Calculated properties

Q: What does r2SCAN+U+rVV10 give for Si2Te [P-1]?
A: The bulk modulus is 32 GPa.

Task: estimate the BEEF-vdW result for P [P2/m].
Answer: bulk modulus 24 GPa
In the lab, P (black, Cmce) shows a bulk modulus of 30.4 GPa (298 K, isothermal).

Q: What does r2SCAN+rVV10 give for Y3Te4 [C2/m]?
A: The bulk modulus is 42 GPa.

Task: estimate the r2SCAN+U result for Ti2Fe4O9 [P1].
Answer: bulk modulus 193 GPa

Task: estimate the PET-OMat-S (machine-learned potential) result for Co4TiGe6 [I-42m].
Answer: bulk modulus 138 GPa

Q: What does r2SCAN+U give for Co8O16As3 [C2/m]?
A: The bulk modulus is 136 GPa.

Task: estimate the r2SCAN+U result for Ni2MnFe3P6O24 [R3].
Answer: bulk modulus 134 GPa

Q: What does r2SCAN meta-GGA give for Sc2CaO3 [P-3m1]?
A: The bulk modulus is 163 GPa.

Q: What does MACE-MPA-0 (machine-learned potential) give for Ni9Fe2Cr [P4/mmm]?
A: The bulk modulus is 206 GPa.

Q: What does r2SCAN meta-GGA give for Al2Co7Y3 [R-3m]?
A: The bulk modulus is 117 GPa.

Task: estimate the SevenNet-l3i5 (machine-learned potential) result for InAl5As3Bi3 [P3m1].
Answer: bulk modulus 43 GPa

Task: estimate the r2SCAN+rVV10 result for AgBa2Li2AsTe2 [P6_3mc].
Answer: bulk modulus 37 GPa